As2CaZn2 in No. 164; PET-OMAD-S (machine-learned potential); minimum optical phonon frequency ω_min at the Γ point (imaginary modes negative): 71.11 cm⁻¹; average linear thermal expansion coefficient at 300 K: 15.77 ppm/K; CTE perpendicular to c at 300 K: 9.392 ppm/K; linear expansion coefficient α∥c at 300 K: 28.53 ppm/K; average Grüneisen parameter at 300 K: 1.503; isobaric heat capacity at 300 K: 121.55 J/(mol K)